DFT results

[PBEsol+DMFT] Pd3Rh2 (I4/mmm, No. 139), on the lattice of Rh2Ni3: linear specific heat coefficient γ = 18.330 mJ/(mol K²)
[DFT-r2SCAN] Al2Fe (Fd-3m, No. 227): formation energy relative to the convex hull = 69 meV per atom, cohesive energy = 4.13 eV atom⁻¹, total DOS at the Fermi energy = 0.64 per eV per atom, bare linear specific-heat coefficient γb = 4.53 mJ/(mol K²), ρ_calc = 4.46 g cm⁻³
[DFT-r2SCAN] Ca4N2Sn3Sr3 (Cmmm, No. 65): formation energy relative to the convex hull = 27 meV per atom, cohesive energy = 3.62 eV atom⁻¹, total DOS at the Fermi energy = 0.16 per eV per atom, bare linear specific-heat coefficient γb = 4.7 mJ/(mol K²), ρ_calc = 4.24 g cm⁻³, DFT+SOC formation energy = -0.866 eV atom⁻¹
[r2SCAN+rVV10] amorphous germanium-antimony-sulfur (44 at.% Ge, 20 at.% Sb and 36 at.% S) (remark: a learned potential made the glass): vibrational entropy at 300 K = 4.32 k_B per atom, phonon zero-point energy = 32.3 meV per atom